{"compound": "Ca3Pd9B2Bi", "space_group": "P-3m1", "method": "r2SCAN", "reflectance at 450 nm [%]": 47, "reflectance at 550 nm [%]": 56, "reflectance at 633 nm [%]": 57, "reflectance at 650 nm [%]": 58}
{"compound": "Mg₃TaPt₄", "space_group": "P4/mmm", "method": "r2SCAN", "reflectance at 450 nm [%]": 57, "reflectance at 550 nm [%]": 60, "reflectance at 633 nm [%]": 66, "reflectance at 650 nm [%]": 67}
{"compound": "Fe₂Co₄GaSi", "space_group": "R3̄m", "method": "r2SCAN", "reflectance at 450 nm [%]": 55, "reflectance at 550 nm [%]": 65, "reflectance at 633 nm [%]": 56, "reflectance at 650 nm [%]": 55}
{"compound": "Y₆SiAs₂S₃", "space_group": "C2/m", "method": "r2SCAN", "reflectance at 450 nm [%]": 28, "reflectance at 550 nm [%]": 26, "reflectance at 633 nm [%]": 27, "reflectance at 650 nm [%]": 27}
{"compound": "Na₃N", "space_group": "Pm3̄m", "method": "r2SCAN+rVV10", "reflectance at 450 nm [%]": 39, "reflectance at 550 nm [%]": 17, "reflectance at 633 nm [%]": 19, "reflectance at 650 nm [%]": 20}
{"compound": "Ni6GeAs", "space_group": "P4/mmm", "method": "r2SCAN", "reflectance at 450 nm [%]": 56, "reflectance at 550 nm [%]": 66, "reflectance at 633 nm [%]": 70, "reflectance at 650 nm [%]": 71}
{"compound": "Rb", "space_group": "Fddd", "method": "r2SCAN", "reflectance at 450 nm [%]": 71, "reflectance at 550 nm [%]": 83, "reflectance at 633 nm [%]": 86, "reflectance at 650 nm [%]": 87}
{"compound": "Sc2Cu3Zn", "space_group": "P63/mmc", "method": "r2SCAN", "reflectance at 450 nm [%]": 50, "reflectance at 550 nm [%]": 59, "reflectance at 633 nm [%]": 56, "reflectance at 650 nm [%]": 57}
{"compound": "Ba2IrPt3Sn4", "space_group": "P-4m2", "method": "r2SCAN", "reflectance at 450 nm [%]": 45, "reflectance at 550 nm [%]": 55, "reflectance at 633 nm [%]": 62, "reflectance at 650 nm [%]": 63}
{"compound": "Sr₃Mg₂Sn₉", "space_group": "Immm", "method": "r2SCAN", "reflectance at 450 nm [%]": 65, "reflectance at 550 nm [%]": 65, "reflectance at 633 nm [%]": 64, "reflectance at 650 nm [%]": 64}
{"compound": "V₂Rh₃Ir₃", "space_group": "P6̄m2", "method": "r2SCAN", "reflectance at 450 nm [%]": 71, "reflectance at 550 nm [%]": 70, "reflectance at 633 nm [%]": 68, "reflectance at 650 nm [%]": 68}
{"compound": "Sr₃Ir₂Ga₃", "space_group": "Cmcm", "method": "r2SCAN", "reflectance at 450 nm [%]": 50, "reflectance at 550 nm [%]": 51, "reflectance at 633 nm [%]": 47, "reflectance at 650 nm [%]": 47}